At the PBEsol, quasi-harmonic to first order level, NiCu2Zn (P4/mmm) shows an αL (directional mean, 300 K, PBEsol) of 13.7 ppm/°C, an average linear thermal expansion coefficient from 300 to 1000 K calculated with PBEsol of 14.4 ppm/°C, a mode-averaged Grüneisen parameter at 300 K calculated with the PBEsol functional of 2.00 and an αV BT (300 K, PBEsol) of 6.83 MPa/K.